Calculations on Bi2Co2Zr5 (space group Cmce) with r2SCAN meta-GGA yield a magnitude of the Co spin magnetic moment with spin-orbit coupling of 0.63 Bohr magnetons.
Calculations on Cl2FRu (space group Immm) with HSE06 hybrid DFT yield a maximum absolute local magnetic moment on Ru (atomic-sphere integration) of 0.63 Bohr magnetons.
Calculations on Cl3Cs2Li (space group C2/c) with r²SCAN+rVV10 yield a Vzz at the Li nucleus of 0.058 ×10²¹ V/m², a Li-site field-gradient asymmetry parameter of 0.24, a size of the Li NMR quadrupolar coupling CQ of 0.056 MHz and a frequency of the uppermost Li NQR line of 0.029 MHz.
Calculations on Y8Ni2Pd (space group C2/m) with r2SCAN meta-GGA yield a mean Y Bader volume of 21.4 Å3, a mean Ni Bader volume of 34.1 Å3 and a mean Pd Bader volume of 41.5 Å3.
With r²SCAN+rVV10, we obtain for amorphous Ti61Bi39 oxide (remark: a learned potential made the glass) a mean Born effective charge (BEC) on bismuth atoms of 4.54 e, a mean Born effective charge (BEC) on oxygen atoms of -2.71 e and a mean Born effective charge (BEC) on titanium atoms of 5.12 e.
Calculations on Cl2GeLaY (space group P3m1) with r²SCAN with spin–orbit coupling yield a spin splitting of the valence band of 0.00 meV, a CB spin splitting of 0.00 meV and a k-linear conduction-band spin-splitting coefficient of 0.18 eV Å.
Calculations on C16H8Ag2F6N2O4 (space group C2/c) with r²SCAN+rVV10 yield an elastic tensor component C44 of 10.0 GPa, an elastic tensor component C55 of 5.8 GPa, an elastic tensor component C66 of 8.1 GPa, an elastic tensor component C15 of 5.7 GPa, an elastic tensor component C25 of 1.1 GPa and an elastic tensor component C35 of 2.5 GPa.
With r²SCAN+rVV10, we obtain for GeS3Se (space group Pna21) a net magnetic moment μ of 0.0 μ_B/atom.
Calculations on Ca2CrNbO6 (space group P21/c) with r²SCAN+U yield a net magnetic moment μ of 0.0 μ_B/atom.
With r2SCAN meta-GGA, we obtain for In3S3Sb (space group Cm) a wavenumber of the lowest-lying optical phonon at the Brillouin zone centre (negative if imaginary) of 24.89 1/cm.
Calculations on Au3S3Sb (space group P21/c) with r²SCAN+rVV10 yield a Vzz at the Sb nucleus of -18.7 ×10²¹ V/m², a Sb-site field-gradient asymmetry parameter of 0.10, a size of the Sb NMR quadrupolar coupling CQ of 246 MHz and a frequency of the uppermost Sb NQR line of 73.5 MHz.
Calculations on SnY (space group Pnma) with r2SCAN meta-GGA yield a Vzz at the Y nucleus of 1.22 ×10²¹ V/m², an Y-site field-gradient asymmetry parameter of 0.65, a Vzz at the Sn nucleus of -13.9 ×10²¹ V/m² and a Sn-site field-gradient asymmetry parameter of 0.15.
With HSE06 hybrid DFT, we obtain for the neutral aluminum self-interstitial (Al_i) in Al6As5GaP2 (space group Imm2) (supercell size: 28 atoms) a calculated HOMO-LUMO gap of 0.000 eV.
With r2SCAN meta-GGA, we obtain for AlBaMgZn2 (space group I4mm) a hyperbolic spectral bandwidth Δ(ħω) of 0.00 eV and an average interband contribution to Im(ε) in the 800–2500 nm range of 35.
With r²SCAN+rVV10, we obtain for AgSb2Te3 (space group Immm) an ε″ (interband, 0.5 eV) of 39, an ε″ (interband, 0.75 eV) of 29, an ε″ (interband, 1 eV) of 46, an ε″ (interband, 1.25 eV) of 61, an ε″ (interband, 1.5 eV) of 51 and an ε″ (interband, 2 eV) of 33.
Calculations on KIrAsO6 (space group P312) with r2SCAN meta-GGA yield a θCW of -418 K.
Calculations on BrCl4CoGa (space group P-1) with r²SCAN+U+rVV10 yield a dNN(Ga–Cl) of 2.13 Å, a dNN(Co–Cl) of 2.33 Å and a dNN(Co–Br) of 2.41 Å.
With r²SCAN+rVV10, we obtain for C13H13NO3S (space group P-1) an energy separation ΔE to the next valence band of 0.02 eV.
Calculations on Cs2Se3Si (space group C2/m) with perturbation theory (r²SCAN) yield a high-frequency dielectric constant used as input to AMSET of 3.7.
Calculations on a (210)-oriented cubic F3KMn surface (terminated by MnF2 over KF, from the bulk band edges) with HSE06 hybrid DFT yield a VBM depth below vacuum of 5.7 eV.
Calculations on Al9Ir3La2 (space group Cmcm) with r2SCAN meta-GGA yield a calculated Eg of 0.0 eV.
With r2SCAN meta-GGA, we obtain for C4ScTa2Zr (space group I4/mmm) a Sc 3d partial density of states at the Fermi level per eV per Sc atom of 0.10, a Zr 4d partial density of states at the Fermi level per eV per Zr atom of 0.16, a Ta 5d partial density of states at the Fermi level per eV per Ta atom of 0.27 and a C 2p partial density of states at the Fermi level per eV per C atom of 0.15.
Calculations on Al5BaRh2 (space group Immm) with r2SCAN meta-GGA yield an ε″ (interband, 0.5 eV) of 63, an ε″ (interband, 0.75 eV) of 40, an ε″ (interband, 1 eV) of 31, an ε″ (interband, 1.25 eV) of 26, an ε″ (interband, 1.5 eV) of 18 and an ε″ (interband, 2 eV) of 11.
With r2SCAN meta-GGA, we obtain for CaIn2O4 (space group Cmcm) a bulk/shear modulus ratio of 2.17, a longitudinal wave velocity of 6.29 km/s, a speed of sound (transverse waves) of 3.36 km/s, a mean sound velocity vm of 3.75 km/s, a TD of 480 K and an amorphous limit of the lattice thermal conductivity of 1.3 W/mK.